Computed values

At the PBE level, Sc8Mg5Al7 (R-3m) shows a formation energy of -0.31 eV/atom.